Rb2PaUS6 in Fm-3m; HSE06 hybrid DFT; computed lowest direct bandgap: 1.65 eV
Bi<sub>3</sub>Sb<sub>2</sub>Te<sub>2</sub> in C2/m; DFT-LDA (remark: doubtful: it includes the strain energy of another functional's geometry); E<sub>form</sub>: 0.01 eV per atom
Ca<sub>3</sub>Ti<sub>5</sub>O<sub>12</sub> in R-3c; r2SCAN+U; bulk modulus B: 123 GPa
YSc<sub>2</sub>Pd<sub>3</sub> in P4/mmm; TASK; DOS near E<sub>F</sub> (about ±0.2 eV): 0.557 states/eV per atom
CsAuPuSe<sub>3</sub> in Cmcm; r2SCAN+rVV10 shifted to the HSE06 gap; computed absorption onset relative to the band gap: 0.40 eV; threshold energy for direct absorption of 10 per micrometer: 1.40 eV; theoretical maximum power conversion efficiency of a 0.5 μm thick solar cell from direct absorption: 13.2 %
arsenic triselenide (010) (P2<sub>1</sub>/c)/bismuth diselenide (100) (C2/m) interface; r2SCAN+rVV10; work of separation (WoS): 0.470 J m-2; shortest nearest-neighbor distance across the interface: 3.03 Å; interface dipole potential: -0.257 eV
CaPdSb in Pnma; r2SCAN meta-GGA; shear modulus G: 35.1 GPa; E: 91.5 GPa; transverse contraction ratio: 0.30; D<sub>calc</sub>: 6.56 g/cm^3; K: 75.1 GPa; Ranganathan–Ostoja-Starzewski anisotropy index: 0.22
BaLa<sub>5</sub>Te<sub>6</sub> in C2/m; r2SCAN+rVV10; n(Ba 5p) per atom summed over filled states: 6.0; centre of gravity of the occupied Ba 5p states with respect to the Fermi energy: -14.45 eV; n(La 5d) per atom summed over filled states: 2.2; n(La 4f) per atom summed over filled states: 0.2; centre of gravity of the occupied La 4f states with respect to the Fermi energy: -2.06 eV; n(Te 5s) per atom summed over filled states: 1.6
DyPt4In4 in P63/mmc; r2SCAN meta-GGA; n(Dy 5d) per atom summed over filled states: 2.1; centre of gravity of the occupied Dy 5d states with respect to the Fermi energy: -2.97 eV; n(Pt 5d) per atom summed over filled states: 9.0; centre of gravity of the occupied Pt 5d states with respect to the Fermi energy: -3.37 eV; n(In 5s) per atom summed over filled states: 1.1; centre of gravity of the occupied In 5s states with respect to the Fermi energy: -6.25 eV
TiCu<sub>3</sub>P<sub>2</sub> in P2/m; r2SCAN+rVV10; volume: 13.7 Å3/atom
CsSbS<sub>2</sub> in P2<sub>1</sub>/c, on the r2SCAN+rVV10 structure; QSGW with the vertex; computed band gap E<sub>g</sub>: 3.29 eV
Zr<sub>4</sub>NbC<sub>5</sub> in C2/m; r2SCAN meta-GGA; shear modulus G: 187 GPa; E: 448 GPa
C<sub>13</sub>H<sub>15</sub>AlN<sub>2</sub> in P-1; r2SCAN+rVV10 shifted to the HSE06 gap; threshold energy for direct absorption of 1 per micrometer: 2.92 eV; computed absorption onset relative to the band gap: 0.08 eV; direct-transition absorption coefficient α(589 nm): 0.00 per μm; theoretical maximum power conversion efficiency of a 0.5 μm thick solar cell from direct absorption: 5.0 %
HfI<sub>2</sub>Cl<sub>2</sub> in P2/c; r2SCAN + spin-orbit coupling; magnitude of the valence-band spin splitting: 0.00 meV; α (VB spin splitting): 0.00 eV Å; CB spin splitting: 0.00 meV; linear spin-splitting coefficient of the conduction band: 0.00 eV Å
NaMgMnCl<sub>6</sub> in C2/c; r2SCAN+U; volume: 23.6 Å3/atom
LiYF4 in I41/a; HSE06 hybrid DFT; E<sub>form</sub>: -3.95 eV per atom